r2SCAN+rVV10 predicts that triclinic Cs2Hg3Ti2S8 (P-1) has an electric field gradient V_zz at Cs of -3.93 ×10²¹ V/m², a Cs quadrupolar asymmetry parameter η_Q of 0.26, a Cs NQCC (absolute value) of 0.326 MHz, a position of the highest-frequency peak in the cesium NQR spectrum of 0.069 MHz, an electric field gradient V_zz at Ti of 1.26 ×10²¹ V/m² and a Ti quadrupolar asymmetry parameter η_Q of 0.75.

r2SCAN+rVV10 predicts that monoclinic CsICl4 (C2/c) has an electric field gradient V_zz at Cs of 3.96 ×10²¹ V/m², a Cs quadrupolar asymmetry parameter η_Q of 0.69, a Cs NQCC (absolute value) of 0.329 MHz, a position of the highest-frequency peak in the cesium NQR spectrum of 0.067 MHz, an electric field gradient V_zz at I of -175 ×10²¹ V/m² and an I quadrupolar asymmetry parameter η_Q of 0.02.

DFT (r2SCAN) gives orthorhombic TaCoRhCu (Pmmm) an electric field gradient V_zz at Ta of 3.85 ×10²¹ V/m², a Ta quadrupolar asymmetry parameter η_Q of 0.08, a Ta NQCC (absolute value) of 295 MHz, a position of the highest-frequency peak in the tantalum NQR spectrum of 63.2 MHz, an electric field gradient V_zz at Co of -3.18 ×10²¹ V/m² and a Co quadrupolar asymmetry parameter η_Q of 0.88.

DFT (r2SCAN) gives orthorhombic Ti12Al3Si (Pmmm) an electric field gradient V_zz at Si of -0.76 ×10²¹ V/m² and a Si quadrupolar asymmetry parameter η_Q of 0.20.

DFT (r2SCAN) predicts that Ta2Co3Ru (P63/mmc) has an electric field gradient V_zz at Ta of -1.06 ×10²¹ V/m², a Ta quadrupolar asymmetry parameter η_Q of 0.27, a Ta NQCC (absolute value) of 80.9 MHz, a position of the highest-frequency peak in the tantalum NQR spectrum of 17.2 MHz, an electric field gradient V_zz at Co of 2.25 ×10²¹ V/m² and a Co quadrupolar asymmetry parameter η_Q of 0.14.

DFT (r2SCAN) predicts that hexagonal TiNiB4 (P6/mmm) has an electric field gradient V_zz at Ti of 3.04 ×10²¹ V/m², a Ti quadrupolar asymmetry parameter η_Q of 0.00, a Ti NQCC (absolute value) of 18.1 MHz, a position of the highest-frequency peak in the titanium NQR spectrum of 3.89 MHz, an electric field gradient V_zz at Ni of 4.21 ×10²¹ V/m² and a Ni quadrupolar asymmetry parameter η_Q of 0.00.

DFT (r2SCAN) gives trigonal Y4In2CN (P-3m1) an electric field gradient V_zz at N of -0.02 ×10²¹ V/m².

DFT (r2SCAN) gives orthorhombic RhSbS (Pca21) an electric field gradient V_zz at Rh of -3.87 ×10²¹ V/m², a Rh quadrupolar asymmetry parameter η_Q of 0.31, an electric field gradient V_zz at Sb of 36.4 ×10²¹ V/m², a Sb quadrupolar asymmetry parameter η_Q of 0.07, a Sb NQCC (absolute value) of 478 MHz and a position of the highest-frequency peak in the antimony NQR spectrum of 143 MHz.

r2SCAN+rVV10 predicts that Rb2SnAsH (P21/m) has an electric field gradient V_zz at Sn of -18.1 ×10²¹ V/m², a Sn quadrupolar asymmetry parameter η_Q of 0.16, an electric field gradient V_zz at As of -20.9 ×10²¹ V/m², an As quadrupolar asymmetry parameter η_Q of 0.42, an As NQCC (absolute value) of 157 MHz and a position of the highest-frequency peak in the arsenic NQR spectrum of 80.9 MHz.

DFT (r2SCAN) predicts that orthorhombic MgAuZn2 (Cmcm) has an electric field gradient V_zz at Mg of 2.22 ×10²¹ V/m², a Mg quadrupolar asymmetry parameter η_Q of 0.63, a Mg NQCC (absolute value) of 10.7 MHz, a position of the highest-frequency peak in the magnesium NQR spectrum of 3.00 MHz, an electric field gradient V_zz at Zn of -3.20 ×10²¹ V/m² and a Zn quadrupolar asymmetry parameter η_Q of 0.83.

DFT (r2SCAN) predicts that rhombohedral Pd4Zn3 (R-3) has an electric field gradient V_zz at Zn of -0.96 ×10²¹ V/m², a Zn quadrupolar asymmetry parameter η_Q of 0.31, a Zn NQCC (absolute value) of 2.85 MHz and a position of the highest-frequency peak in the zinc NQR spectrum of 0.838 MHz.

DFT (r2SCAN) predicts that Sc3MgNi4 (R-3m) has an electric field gradient V_zz at Mg of 0.09 ×10²¹ V/m², a Mg quadrupolar asymmetry parameter η_Q of 0.00, a Mg NQCC (absolute value) of 0.424 MHz and a position of the highest-frequency peak in the magnesium NQR spectrum of 0.127 MHz.

r2SCAN+U gives trigonal NiMnAsO6 (P-31c) an electric field gradient V_zz at O of -7.39 ×10²¹ V/m², an O quadrupolar asymmetry parameter η_Q of 0.75, an O NQCC (absolute value) of 4.58 MHz and a position of the highest-frequency peak in the oxygen NQR spectrum of 1.26 MHz.

r2SCAN+U predicts that rhombohedral Sr2La3CuFe4O15 (R-3m) has an electric field gradient V_zz at Sr of 0.66 ×10²¹ V/m², a Sr quadrupolar asymmetry parameter η_Q of 0.00, a Sr NQCC (absolute value) of 4.85 MHz, a position of the highest-frequency peak in the strontium NQR spectrum of 0.808 MHz and an electric field gradient V_zz at Cu of 0.00 ×10²¹ V/m².

DFT (r2SCAN) predicts that hexagonal ScCu2Zn9 (P6/mmm) has an electric field gradient V_zz at Sc of -0.58 ×10²¹ V/m², a Sc quadrupolar asymmetry parameter η_Q of 0.00, a Sc NQCC (absolute value) of 3.07 MHz, a position of the highest-frequency peak in the scandium NQR spectrum of 0.657 MHz, an electric field gradient V_zz at Cu of 1.84 ×10²¹ V/m² and a Cu quadrupolar asymmetry parameter η_Q of 0.00.

DFT (r2SCAN) gives tetragonal La5PdZn4 (P4/mmm) an electric field gradient V_zz at Pd of -2.06 ×10²¹ V/m², a Pd quadrupolar asymmetry parameter η_Q of 0.00, a Pd NQCC (absolute value) of 32.9 MHz and a position of the highest-frequency peak in the palladium NQR spectrum of 9.88 MHz.

r2SCAN+U predicts that yavapaiite (ferric potassium sulfate) has an electric field gradient V_zz at S of -2.94 ×10²¹ V/m², a S quadrupolar asymmetry parameter η_Q of 0.20, a S NQCC (absolute value) of 4.94 MHz and a position of the highest-frequency peak in the sulfur NQR spectrum of 2.48 MHz.

DFT (r2SCAN) predicts that orthorhombic ZrPd4Sn (Cmmm) has an electric field gradient V_zz at Zr of 1.05 ×10²¹ V/m², a Zr quadrupolar asymmetry parameter η_Q of 0.01, a Zr NQCC (absolute value) of 4.49 MHz, a position of the highest-frequency peak in the zirconium NQR spectrum of 1.35 MHz, an electric field gradient V_zz at Sn of 4.00 ×10²¹ V/m² and a Sn quadrupolar asymmetry parameter η_Q of 0.35.

DFT (r2SCAN) gives tetragonal disodium acetylide (I41/acd) an electric field gradient V_zz at Na of 0.39 ×10²¹ V/m², a Na quadrupolar asymmetry parameter η_Q of 0.97, a Na NQCC (absolute value) of 0.975 MHz, a position of the highest-frequency peak in the sodium NQR spectrum of 0.558 MHz, an electric field gradient V_zz at C of -6.73 ×10²¹ V/m² and a C quadrupolar asymmetry parameter η_Q of 0.02.

DFT (r2SCAN) gives Zr4Co2N (Fd-3m) an electric field gradient V_zz at Co of 2.45 ×10²¹ V/m², a Co quadrupolar asymmetry parameter η_Q of 0.00, a Co NQCC (absolute value) of 24.9 MHz, a position of the highest-frequency peak in the cobalt NQR spectrum of 5.34 MHz, an electric field gradient V_zz at N of 0.18 ×10²¹ V/m² and a N quadrupolar asymmetry parameter η_Q of 0.00.

DFT (r2SCAN) gives tetragonal YPt2GaGe (P4/nmm) an electric field gradient V_zz at Ge of -6.39 ×10²¹ V/m², a Ge quadrupolar asymmetry parameter η_Q of 0.00, a Ge NQCC (absolute value) of 30.3 MHz and a position of the highest-frequency peak in the germanium NQR spectrum of 5.05 MHz.

DFT (r2SCAN) predicts that Zn4B6O12Te (I-43m) has an electric field gradient V_zz at Te of 0.00 ×10²¹ V/m².

DFT (r2SCAN) predicts that orthorhombic HfZr2Ni4Ge4 (Immm) has an electric field gradient V_zz at Hf of 3.32 ×10²¹ V/m², a Hf quadrupolar asymmetry parameter η_Q of 0.63, a Hf NQCC (absolute value) of 271 MHz, a position of the highest-frequency peak in the hafnium NQR spectrum of 55.6 MHz, an electric field gradient V_zz at Zr of -3.84 ×10²¹ V/m² and a Zr quadrupolar asymmetry parameter η_Q of 0.77.

DFT (r2SCAN) gives TiIrZn (P-3m1) an electric field gradient V_zz at Ti of -0.54 ×10²¹ V/m², a Ti quadrupolar asymmetry parameter η_Q of 0.00, a Ti NQCC (absolute value) of 3.20 MHz and a position of the highest-frequency peak in the titanium NQR spectrum of 0.686 MHz.